Calculations on Sn2WV in Cmmm with DFT (r2SCAN) yield a volume of the conventional unit cell of 493.2 Å³ and a number of atoms in the cell of 24.
With DFT (LDA), we obtain for monteponite (CdO) a volume of the unit cell of 100.5 Å³, a number of formula units Z of 4 and a volume per atom of 12.56 Å³.